DFT results

CdGaAlSe4 (I-4) by r2SCAN+rVV10 -> cell volume V 356.7 Å³, number of formula units Z 2
ordered Sn0.25Ge0.75 (Cmcm) by PBEsol -> cell volume 410.9 Å³, number of atoms in the cell 16, volume per atom 25.68 Å³
Hg3As2S6 (P-3) by r2SCAN+rVV10 -> cell volume (11 atoms) 281.7 Å³
Rb2SnPbAsBi (Cm) by r2SCAN -> volume of the conventional unit cell (48 atoms) 1837 Å³
SrMnCmO4 (I4mm) by r2SCAN -> volume of the unit cell (14 atoms) 182.4 Å³
LiVO3·H2O (P1) by r2SCAN+rVV10 -> unit cell volume (16 atoms) 151.7 Å³
W3NbS5Se3 (P3m1) by rev-vdW-DF2 -> conventional cell volume (Z = 1) 230.4 Å³
tricalcium silicate (Ca3SiO5) (I4/mcm) by PBEsol -> unit cell volume (Z = 4) 435.5 Å³
M'-type yttrium tantalate by PBE -> unit cell volume 151.0 Å³, number of formula units Z 2
KMnZnAs2 (I-4m2) by r2SCAN -> unit cell volume (Z = 2) 233.0 Å³
PaAt4 (C2/m) by r2SCAN+rVV10 -> unit cell volume (Z = 4) 945.8 Å³, volume per atom 47.29 Å³
VMoSe2 (P-3m1) by MACE-MPA-0 (machine-learned potential) -> unit cell volume (Z = 1) 65.53 Å³, volume per atom 16.38 Å³